{"compound": "Ag₄Sr₃Y", "space_group": "P4/mmm, No. 123", "method": "r²SCAN", "hull distance [meV per atom]": 56, "cohesive energy of the solid [eV/atom]": 2.87, "N(E_F) [per eV per atom]": 0.84, "unrenormalized Sommerfeld coefficient γ_0 [mJ/(mol K²)]": 15.76, "mass density [g/cm^3]": 5.80}
{"compound": "AlPt₃Ti₂", "space_group": "Cmmm, No. 65", "method": "r²SCAN", "hull distance [meV per atom]": 41, "cohesive energy of the solid [eV/atom]": 6.00, "N(E_F) [per eV per atom]": 0.68, "unrenormalized Sommerfeld coefficient γ_0 [mJ/(mol K²)]": 9.60, "mass density [g/cm^3]": 12.97, "cohesion energy calculated with SO coupling [eV/atom]": 5.72}
{"compound": "Au₂GaMg₈", "space_group": "Immm, No. 71", "method": "r²SCAN", "hull distance [meV per atom]": 32, "cohesive energy of the solid [eV/atom]": 2.45, "N(E_F) [per eV per atom]": 0.28, "unrenormalized Sommerfeld coefficient γ_0 [mJ/(mol K²)]": 7.2, "mass density [g/cm^3]": 5.07, "spin-orbit-corrected formation energy per atom [eV/atom]": -0.338}
{"compound": "Pd₂Pt₃Sn₂", "space_group": "C2/m, No. 12", "method": "r²SCAN", "hull distance [meV per atom]": 71, "cohesive energy of the solid [eV/atom]": 4.95, "N(E_F) [per eV per atom]": 0.41, "unrenormalized Sommerfeld coefficient γ_0 [mJ/(mol K²)]": 6.86, "mass density [g/cm^3]": 13.98, "spin-orbit-corrected formation energy per atom [eV/atom]": -0.377}